First-principles data

With hybrid DFT (HSE06), we obtain for Sr2MnAmO6 (Fm-3m) a max abs(m) in Am atomic spheres of 4.45 μ_B and a max abs(m) in Mn atomic spheres of 2.67 μ_B.
With DFT (r2SCAN), we obtain for hexagonal strontium palladium copper boride SrPd₃CuB (P6/mmm) a plasma frequency ωp of 3.93 eV, an RMS Fermi velocity of 6.54 ×10⁵ m/s, a ρ0λ product of 22.1 ×10⁻¹⁶ Ω m², a smallest intraband plasma frequency of 2.54 eV, a maximum plasma frequency of 5.78 eV and a product of resistivity and electron mean free path along the most favourable axis of 10.9 ×10⁻¹⁶ Ω m².
With hybrid DFT (HSE06), we obtain for trigonal strontium silver zinc phosphide Sr₃Ag₂Zn₂P₄ (P-3m1) a calculated minimum direct band gap of 0.09 eV, a calculated SOC-corrected band gap of 0.07 eV and a calculated smallest same-k valence-to-conduction gap with SOC of 0.09 eV.
With DFT (r2SCAN), we obtain for rhombohedral rubidium mercury fluoride Rb₆HgF₁₂ (R-3) a total magnetic moment per atom of 0.11 μB/atom.